First-principles data

Formula; Symmetry; Functional; Result
AuPdFe2; P4/mmm; r²SCAN; "on-site magnetic moment m_Fe 3.23 Bohr magnetons; on-site magnetic moment m_Pd 0.30 Bohr magnetons; on-site magnetic moment m_Au 0.14 Bohr magnetons"
Y2CeTl3S6; C2/m; r2SCAN+rVV10; on-site magnetic moment m_Ce 0.99 Bohr magnetons
Fr2KVF6; R-3m; r2SCAN+U; on-site magnetic moment m_V 1.55 Bohr magnetons
MnTi6Te2; P-62m; r²SCAN; on-site magnetic moment m_Mn 2.32 Bohr magnetons
FeLu6Sb2; P-62m; r²SCAN; on-site magnetic moment m_Fe 2.41 Bohr magnetons
RhNi3Sr2Ge4; P-4m2; r²SCAN; on-site magnetic moment m_Rh 0.13 Bohr magnetons
Eu3Pd2; R-3; r²SCAN; on-site magnetic moment m_Pd -0.06 Bohr magnetons
AlFeCuO4; P4122; r2SCAN+U; "on-site magnetic moment m_Cu -0.71 Bohr magnetons; on-site magnetic moment m_Fe 3.98 Bohr magnetons"